amorphous Si65La35 oxide by r2SCAN+rVV10 (remark: a learned potential made the glass) → harmonic heat capacity (500 K) 0.609 J/(g K), harmonic heat capacity (600 K) 0.640 J/(g K)
glassy 83.7SnO2–13.4In2O3–2.9Ga2O3 (mol%) by r2SCAN+rVV10 (remark: a learned potential made the glass) → harmonic heat capacity (500 K) 0.440 J/(g K), harmonic heat capacity (600 K) 0.454 J/(g K)
amorphous Sn0.52Zn0.28Ge0.2Ox by r2SCAN+rVV10 (remark: a learned potential made the glass) → harmonic heat capacity (100 K) 0.177 J/(g K), harmonic heat capacity (150 K) 0.263 J/(g K), harmonic heat capacity (200 K) 0.329 J/(g K), harmonic heat capacity (250 K) 0.380 J/(g K), harmonic heat capacity (300 K) 0.417 J/(g K), harmonic heat capacity (400 K) 0.466 J/(g K)
amorphous Si83N17 at 2.543 g/cm³ by r2SCAN+rVV10 (remark: a learned potential made the glass) → harmonic heat capacity (500 K) 0.856 J/(g K), harmonic heat capacity (600 K) 0.887 J/(g K)
amorphous Ge0.73Si0.11Zn0.1Ti0.06Ox by r2SCAN+rVV10 (remark: a learned potential made the glass) → harmonic heat capacity (500 K) 0.642 J/(g K), harmonic heat capacity (600 K) 0.671 J/(g K)
amorphous Si-Al-B-O-N (cation ratio Si:Al:B = 66:17:17, N/(N+O) = 0.54) by r2SCAN+rVV10 (remark: a learned potential made the glass) → harmonic heat capacity (500 K) 1.00 J/(g K), harmonic heat capacity (600 K) 1.08 J/(g K)
amorphous In-Sn-Ga-O (cation ratio In:Sn:Ga = 79:13:8) by r2SCAN+rVV10 (remark: a learned potential made the glass) → harmonic heat capacity (100 K) 0.165 J/(g K), harmonic heat capacity (150 K) 0.240 J/(g K), harmonic heat capacity (200 K) 0.297 J/(g K), harmonic heat capacity (250 K) 0.339 J/(g K), harmonic heat capacity (300 K) 0.368 J/(g K), harmonic heat capacity (400 K) 0.405 J/(g K)
amorphous Hf-La-O-N (cation ratio Hf:La = 70:30, N/(N+O) = 0.5) by r2SCAN+rVV10 (remark: a learned potential made the glass) → harmonic heat capacity (500 K) 0.297 J/(g K), harmonic heat capacity (600 K) 0.305 J/(g K)
amorphous B58Si23N19 at 2.611 g/cm³ by r2SCAN+rVV10 (remark: a learned potential made the glass) → harmonic heat capacity (100 K) 0.202 J/(g K), harmonic heat capacity (150 K) 0.399 J/(g K), harmonic heat capacity (200 K) 0.589 J/(g K), harmonic heat capacity (250 K) 0.758 J/(g K), harmonic heat capacity (300 K) 0.900 J/(g K), harmonic heat capacity (400 K) 1.11 J/(g K)
amorphous Al41Si32Ba27 oxynitride with 19% N by r2SCAN+rVV10 (remark: a learned potential made the glass) → harmonic heat capacity (500 K) 0.633 J/(g K), harmonic heat capacity (600 K) 0.665 J/(g K)
amorphous Co79Hf16Ta5 by r2SCAN (remark: a learned potential made the glass) → harmonic heat capacity (100 K) 0.182 J/(g K), harmonic heat capacity (150 K) 0.232 J/(g K), harmonic heat capacity (200 K) 0.257 J/(g K), harmonic heat capacity (250 K) 0.270 J/(g K), harmonic heat capacity (300 K) 0.277 J/(g K), harmonic heat capacity (400 K) 0.285 J/(g K)
amorphous As25Se70S5 by r2SCAN+rVV10 (remark: a learned potential made the glass) → harmonic heat capacity (500 K) 0.323 J/(g K), harmonic heat capacity (600 K) 0.325 J/(g K)
amorphous Zr-Al-O-N (cation ratio Zr:Al = 67:33, N/(N+O) = 0.49) by r2SCAN+rVV10 (remark: a learned potential made the glass) → harmonic heat capacity (100 K) 0.173 J/(g K), harmonic heat capacity (150 K) 0.279 J/(g K), harmonic heat capacity (200 K) 0.365 J/(g K), harmonic heat capacity (250 K) 0.432 J/(g K), harmonic heat capacity (300 K) 0.482 J/(g K), harmonic heat capacity (400 K) 0.547 J/(g K)
amorphous Si89Al11 oxynitride with 85% N by r2SCAN+rVV10 (remark: a learned potential made the glass) → harmonic heat capacity (100 K) 0.168 J/(g K), harmonic heat capacity (150 K) 0.320 J/(g K), harmonic heat capacity (200 K) 0.463 J/(g K), harmonic heat capacity (250 K) 0.589 J/(g K), harmonic heat capacity (300 K) 0.695 J/(g K), harmonic heat capacity (400 K) 0.855 J/(g K)
amorphous In–Ag–Ge–Te (12 at.% In, 5 at.% Ag, 17 at.% Ge and 66 at.% Te) by r2SCAN+rVV10 (remark: a learned potential made the glass) → harmonic heat capacity (100 K) 0.177 J/(g K), harmonic heat capacity (150 K) 0.196 J/(g K), harmonic heat capacity (200 K) 0.204 J/(g K), harmonic heat capacity (250 K) 0.208 J/(g K), harmonic heat capacity (300 K) 0.210 J/(g K), harmonic heat capacity (400 K) 0.213 J/(g K)
amorphous Ag–In–Se (22 at.% Ag, 7 at.% In and 71 at.% Se) by r2SCAN+rVV10 (remark: a learned potential made the glass) → harmonic heat capacity (100 K) 0.219 J/(g K), harmonic heat capacity (150 K) 0.249 J/(g K), harmonic heat capacity (200 K) 0.263 J/(g K), harmonic heat capacity (250 K) 0.270 J/(g K), harmonic heat capacity (300 K) 0.274 J/(g K), harmonic heat capacity (400 K) 0.278 J/(g K)